Calculated properties

formula & symmetry & functional & result \\
\hline
NpAg3F8 & I4/mmm & r2SCAN+U & volume of the conventional unit cell (24 atoms) 345.4 Å³ \\
VFe3 & Pm-3m & MACE-MPA-0 (machine-learned potential) & volume of the conventional unit cell (4 atoms) 44.46 Å³; volume per atom 11.12 Å³ \\
Sn3La5 & P6_3/mcm & PET-OMAD-S (machine-learned potential) & volume of the conventional unit cell (16 atoms) 515.8 Å³ \\
GeSi5 & P3m1 & PBE & volume of the conventional unit cell 125.5 Å³; number of formula units Z 1; volume per atom 20.91 Å³ \\
HfNiAl & P-62m & r2SCAN & volume of the conventional unit cell (9 atoms) 138.9 Å³ \\
33R-SiC & R3m & GFN1-xTB (tight binding) & volume of the conventional unit cell (hexagonal axes) 745.0 Å³; number of atoms in the cell 66 \\
Lu3TiSn2N2 & P3m1 & PET-OMat-S (machine-learned potential) & volume of the conventional unit cell 143.7 Å³; number of atoms in the cell 8 \\
Rb2Os3O13 & C2 & r2SCAN & volume of the conventional unit cell (Z = 2) 718.6 Å³ \\